CsCl-type argentous fluoride, mobile electrons by r2SCAN+SOC (remark: The undoped crystal's own electrons and holes change the coefficient by 10 μV/K or more up to 10¹⁹ per cm³ at 300 K, up to 10²⁰ at 600 K and up to 10²⁰ at 900 K, and the second set's often at heavier doping and lower temperature too. Those values hang on the overlap, and on giving electrons and holes the same relaxation time. r2SCAN can close a real gap. HSE06 gives these bands a gap of 1.18 eV) → maximum PF/τ at room temperature 1.6 ×10¹⁰ W/(m K² s), maximum PF/τ at 600 K 4.7 ×10¹⁰ W/(m K² s), maximum PF/τ at 900 K 8.4 ×10¹⁰ W/(m K² s)
rhombohedral Cd₄SeS₃ [R3m, rhombohedral], p-type carriers by r2SCAN+SOC → maximum power factor per unit relaxation time (PF/τ) for Seebeck magnitudes ≥ 100 μV/K at room temperature 3.0 ×10¹⁰ W/(m K² s), maximum power factor per unit relaxation time (PF/τ) for Seebeck magnitudes ≥ 100 μV/K at 600 K 9.6 ×10¹⁰ W/(m K² s)